| compound | symmetry | method | result |
|---|---|---|---|
| SnAu | Pm-3m, #221 | PET-OMat-S (machine-learned potential) | cell volume 44.95 Å³; number of atoms in the cell 2 |
| KNdS2 | R-3m, #166 | CHGNet 0.3.0 (machine-learned potential) | unit cell volume (hexagonal axes) 339.5 Å³; number of formula units Z 3 |
| In2SeS | R3m, #160 | PET-OMat-S+D3(BJ) (machine-learned potential) | unit cell volume (hexagonal axes) 333.3 Å³; number of formula units Z 3 |
| GaAlP2 | P3m1, #156 | LDA | unit cell volume 79.48 Å³; number of atoms in the cell 4 |
| CaFe5 | P6/mmm, #191 | PET-OMat-S (machine-learned potential) | cell volume 87.84 Å³; number of atoms in the cell 6; volume per atom 14.64 Å³ |
| wurtzite-stannite Cu2HgGeS4 | Pmn2_1, #31 | MACE-MPA-0+D3(BJ) (machine-learned potential) | volume of the unit cell 314.7 Å³; number of formula units Z 2; volume per atom 19.67 Å³ |
| ZrFe5Ge | P6_3/mmc, #194 | r2SCAN | cell volume V (28 atoms) 386.1 Å³ |
| NiCu2In4 | R-3m, #166 | r2SCAN-L | unit cell volume (hexagonal axes) 412.7 Å³; number of atoms in the cell 21; volume per atom 19.65 Å³ |
| La2Rh4In3 | Cmce, #64 | r2SCAN | conventional cell volume 742.0 Å³; number of atoms in the cell 36 |
| Tl3InP2As2 | C2, #5 | PBEsol | conventional cell volume 450.7 Å³; number of formula units Z 2 |
| Cs2BeAlTiO4(AsO4) | Pc, #7 | HSE06 | volume of the unit cell (28 atoms) 483.0 Å³ |
| C8H2Br4S2 | C2/c, #15 | r2SCAN+rVV10 | unit cell volume 1107 Å³; number of atoms in the cell 64 |
| SrZn2N2 | P2/m | PET-OMat-S (machine-learned potential) | volume of the conventional unit cell 76.60 Å³; number of atoms in the cell 5 |
| Cu3Mn(PO4)4 | Pm, #6 | r2SCAN+U | volume of the conventional unit cell (24 atoms) 301.7 Å³ |
| Sr2PbSnO6 | P21/c | MACE-MPA-0 (machine-learned potential) | unit cell volume (Z = 2) 290.7 Å³; volume per atom 14.54 Å³ |
| AlCo2Ni | P4/mmm, #123 | r2SCAN-L | volume of the conventional unit cell (Z = 1) 45.03 Å³ |